Na2LiIrO4 (P2/m) by r2SCAN -> mean force-constant self-term for Na 77 N/m, mean force-constant self-term for Li 47 N/m, mean force-constant self-term for Ir 668 N/m, mean force-constant self-term for O 208 N/m
Ti6AlSi (P-6m2), (10-11) surface plane, terminated by TiSi over TiAl by r2SCAN -> vacuum work function 3.89 eV
YZnAl2 (Cmcm) by r2SCAN -> Pugh's ratio B/G 1.45, longitudinal sound velocity 5.98 km/s, S-wave velocity V_S 3.58 km/s, mean sound velocity v_m 3.96 km/s, Debye temperature T_D 440 K, minimum lattice thermal conductivity 1.0 W m-1 K-1
CdSnSbP (Cc), Li substitutional on Cd (LiCd) by HSE06 -> (0/−) thermodynamic transition level above the valence band edge 0.02 eV, (0/−) thermodynamic transition level below the conduction band edge 0.57 eV
Sc2ZrSnN (P4/mmm) by r2SCAN -> free-carrier plasma energy without interband screening 3.84 eV, minimum unscreened plasma energy over polarizations 3.59 eV, energy of the lowest-lying plasmon 16.18 eV, negative of the ratio of the real to the imaginary part of the permittivity at 633 nm 0.24, absorptance averaged over the solar spectrum in the opaque limit 49 %, T_vis of a 10 nm film 43 %
La2AsSe (R-3m) by r2SCAN+rVV10 -> optical reflectivity R at 450 nm 28 %, optical reflectivity R at 550 nm 25 %, optical reflectivity R at 633 nm 17 %, optical reflectivity R at 650 nm 15 %
Ba3La6Fe2Co (P-31m) by vdW-DF-cx -> N(E) within ~0.4 eV of E_F 1.170 states/eV per atom
Mg14CoMnO16 (P4/mmm), neutral Mg vacancy, site 2e at 0 0.5 0.5, Mg-rich by r2SCAN+U -> E_f 4.47 eV
PdRh3Te8 (C2/m) by r2SCAN+rVV10 -> ρ × λ (worst axis) 23.7 ×10⁻¹⁶ Ω m²
Ba12MgAu5 (Immm) by r2SCAN -> theoretical electronic band gap 0.00 eV
SrPd2Ge (Pnma) by r2SCAN -> NN Pd–Ge separation 2.57 Å, NN Sr–Pd separation 3.02 Å
Rb2LiIrI4Br2 (C2/m) by evGW0@r2SCAN -> theoretical electronic band gap 3.49 eV